Computed values

rock-salt gallium arsenide | DFT-PBE | volume of the unit cell 157.0 Å³ | number of formula units Z 4 | volume per atom 19.62 Å³
YZrAs (P4/nmm) | r2SCAN-L | volume of the unit cell (Z = 2) 134.1 Å³ | volume per atom 22.35 Å³
hafnium germanate (HfGeO4) (I41/amd) | DFT-PBEsol | volume of the unit cell 275.9 Å³ | number of formula units Z 4
HfZrPtCo (F-43m) | DFT-PBEsol | volume of the unit cell (16 atoms) 268.6 Å³
KBaCu2P2 (P-3m1) | r2SCAN+rVV10 | volume of the unit cell (6 atoms) 135.5 Å³ | volume per atom 22.59 Å³
Ga3BP4 (Cm) | DFT-r2SCAN | volume of the unit cell (16 atoms) 286.8 Å³
copper (Cu) | DFT-PBEsol | volume of the unit cell (4 atoms) 45.47 Å³ | volume per atom 11.37 Å³
ScCuAuIn (F-43m) | DFT-r2SCAN | volume of the unit cell 283.4 Å³ | number of atoms in the cell 16
TiMo3C3 (Pmma) | DFT-r2SCAN | volume of the unit cell 156.2 Å³ | number of formula units Z 2 | volume per atom 11.16 Å³
CaAuSi (P63/mmc) | r2SCAN+rVV10 | volume of the unit cell (Z = 2) 129.6 Å³ | volume per atom 21.60 Å³
BaAl2HfO6 (R32) | DFT-PBEsol | volume of the unit cell (hexagonal axes, Z = 3) 324.0 Å³
Ta6W5Mo (Immm) | MACE-MPA-0 (machine-learned potential) | volume of the unit cell 409.3 Å³ | number of atoms in the cell 24